First-principles data

r2SCAN+rVV10 run on CsKBe2Cl6 (C2/c, monoclinic) finished: m_e* (DOS) = 0.51 m₀, CB effective density of states at 300 K = 9e+18 cm⁻³, energy separation between the two lowest conduction bands = 0.34 eV, hole effective mass m_h* = 3.3 m₀, hole density-of-states effective mass = 4.4 m₀, N_V (300 K) = 2.3e+20 cm⁻³
r2SCAN+rVV10 run on Cs2KSnBr6 (I4/m, tetragonal) finished: m_e* (DOS) = 3.5 m₀, CB effective density of states at 300 K = 1.7e+20 cm⁻³, energy distance to the next-lowest conduction band with the same spin orientation = 3.30 eV, hole effective mass m_h* = 2.7 m₀, hole density-of-states effective mass = 3.5 m₀, N_V (300 K) = 1.6e+20 cm⁻³
r2SCAN run on LiRa2AmO6 (Fm-3m) finished: m_e* (DOS) = 26 m₀, CB effective density of states at 300 K = 3.4e+21 cm⁻³, energy distance to the next-lowest conduction band with the same spin orientation = 0.00 eV, hole effective mass m_h* = 5.0 m₀, hole density-of-states effective mass = 5.0 m₀, N_V (300 K) = 2.8e+20 cm⁻³
r2SCAN run on CuMnPa2O8 (P1, triclinic) finished: m_e* (DOS) = 10 m₀, CB effective density of states at 300 K = 8.2e+20 cm⁻³, energy distance to the next-lowest conduction band with the same spin orientation = 0.13 eV, hole effective mass m_h* = 4.5 m₀, hole density-of-states effective mass = 4.3 m₀, N_V (300 K) = 2.2e+20 cm⁻³
r2SCAN+rVV10 run on Tl2TiBr2Cl4 (C2/m, monoclinic) finished: m_e* (DOS) = 3.8 m₀, CB effective density of states at 300 K = 1.9e+20 cm⁻³, energy separation between the two lowest conduction bands = 0.00 eV, hole effective mass m_h* = 1.2 m₀, hole density-of-states effective mass = 2.5 m₀, N_V (300 K) = 9.8e+19 cm⁻³
r2SCAN run on Na2CaHfSe4 (P2/m, monoclinic) finished: m_e* (DOS) = 1.2 m₀, CB effective density of states at 300 K = 3.5e+19 cm⁻³, energy separation between the two lowest conduction bands = 1.36 eV, hole effective mass m_h* = 0.58 m₀, hole density-of-states effective mass = 1.0 m₀, N_V (300 K) = 2.6e+19 cm⁻³
r2SCAN run on PdSbO4 (P2/c, monoclinic) finished: m_e* (DOS) = 6.9 m₀, CB effective density of states at 300 K = 4.6e+20 cm⁻³, energy distance to the next-lowest conduction band with the same spin orientation = 0.23 eV, hole effective mass m_h* = 2.1 m₀, hole density-of-states effective mass = 3.7 m₀, N_V (300 K) = 1.8e+20 cm⁻³
r2SCAN+U run on Tl3CrF6 (P21/c, monoclinic) finished: m_e* (DOS) = 0.78 m₀, CB effective density of states at 300 K = 1.7e+19 cm⁻³, energy distance to the next-lowest conduction band with the same spin orientation = 0.00 eV, spin splitting between the conduction band edges = 0.14 eV, hole effective mass m_h* = 5.6 m₀, hole density-of-states effective mass = 4.5 m₀
r2SCAN+rVV10 run on K3Ca2PaTe6 (C2/m, monoclinic) finished: m_e* (DOS) = 24 m₀, CB effective density of states at 300 K = 2.9e+21 cm⁻³, energy separation between the two lowest conduction bands = 0.12 eV, hole effective mass m_h* = 2.0 m₀, hole density-of-states effective mass = 3.3 m₀, N_V (300 K) = 1.5e+20 cm⁻³
r2SCAN+rVV10 run on Tl5AsBr8 (F-43m, cubic) finished: m_e* (DOS) = 6.6 m₀, CB effective density of states at 300 K = 4.3e+20 cm⁻³, energy separation between the two lowest conduction bands = 0.03 eV, hole effective mass m_h* = 1.3 m₀, hole density-of-states effective mass = 1.2 m₀, N_V (300 K) = 3.3e+19 cm⁻³
r2SCAN+rVV10 run on K2AgLaCl6 (P21/c, monoclinic) finished: m_e* (DOS) = 43 m₀, CB effective density of states at 300 K = 7.1e+21 cm⁻³, energy separation between the two lowest conduction bands = 0.00 eV, hole effective mass m_h* = 3.3 m₀, hole density-of-states effective mass = 9.3 m₀, N_V (300 K) = 7.1e+20 cm⁻³
r2SCAN+rVV10 run on BaZrS3 (Cc) finished: m_e* (DOS) = 0.33 m₀, CB effective density of states at 300 K = 4.7e+18 cm⁻³, energy separation between the two lowest conduction bands = 1.53 eV, hole effective mass m_h* = 0.87 m₀, hole density-of-states effective mass = 2.1 m₀, N_V (300 K) = 7.7e+19 cm⁻³